crystal, space group, functional, net magnetic moment [μB per atom]
CaPd9As, P4mm, r2SCAN, 0.00
tetragonal ordered TlBr0.5Cl0.5, "I41md, no. 109", r2SCAN+rVV10, 0.00
orthorhombic Sr2PtAgP2, "Pmma, no. 51", r2SCAN+rVV10, 0.00
rhombohedral KAcO2, "R-3m, no. 166", r2SCAN, 0.00
YAl2B2, I4/mmm, r2SCAN, 0.00
orthorhombic Y3BiO4I4, "Pmm2, no. 25", PBEsol, 0.00
triclinic Ga2P3O9F3, "P1, no. 1", PBE, 0.00
orthorhombic ordered Ge0.5Si0.5F4, "Amm2, no. 38", r2SCAN+D4, 0.00
tetragonal V4FeGe3, "I4/mcm, no. 140", r2SCAN, 0.36
cubic Sr6ThO8, "Fm-3m, no. 225", r2SCAN, 0.00
FePO4, C2/c, r2SCAN+U, 0.00
Al6Si4C7N2, R-3m, r2SCAN, 0.00